First-principles data

Task: estimate the r²SCAN result for MgCoGa4 (space group Pmma).
Answer: C11 173 GPa, C12 49.9 GPa, C13 57.6 GPa, C22 140 GPa, C23 78.0 GPa and C33 145 GPa

Task: estimate the LDA result for the CaMgGe (100) surface (space group Pnma) (7.4 Å slab) (remark: doubtful).
Answer: workfunction 1.62 eV

Task: estimate the r²SCAN + spin-orbit coupling result for NaZnAs (space group P4/nmm) (remark: The undoped crystal's own electrons and holes change the coefficient by 10 μV/K or more up to 10¹⁸ per cm³ at 900 K, and the second set's often at heavier doping and lower temperature too. Those values hang on the gap, and on giving electrons and holes the same relaxation time. r2SCAN usually makes a gap too narrow).
Answer: intrinsic a-axis conductivity per unit relaxation time (σa/τ) at T = 600 K 0.0025 ×10¹⁸ per Ω m s, intrinsic a-axis conductivity per unit relaxation time (σa/τ) at T = 900 K 0.083 ×10¹⁸ per Ω m s, c-axis electrical conductivity per relaxation time σ/τ of the undoped material at 600 K 0.00016 ×10¹⁸ per Ω m s and c-axis electrical conductivity per relaxation time σ/τ of the undoped material at 900 K 0.0056 ×10¹⁸ per Ω m s

Q: What does HSE give for Na3NbO8 (space group I-42m)?
A: The calculated minimum vertical band gap is 4.636 eV.